| compound | space group | system | theory | heat of solution of O on N's site [eV] | heat of solution of O on N's site at saturation [eV] | change of volume by one atom of O on N's site [Å³] |
|---|---|---|---|---|---|---|
| monoclinic scandium hafnium nitride (ScHf<sub>5</sub>N<sub>6</sub>) | C2/m | isolated O impurity | r2SCAN | -4.57 | 1.10 | 0.4 |